Calculated properties

Fr2MnTe2 (Ibam); r²SCAN+rVV10; electron occupation of the 3d subshell per manganese atom: 5.4; centroid of the occupied Mn 3d PDOS (E_VBM = 0): -2.59 eV; electron occupation of the 5s subshell per tellurium atom: 1.8; centroid of the occupied Te 5s PDOS (E_VBM = 0): -10.03 eV; electron occupation of the 5p subshell per tellurium atom: 5.2; centroid of the occupied Te 5p PDOS (E_VBM = 0): -1.32 eV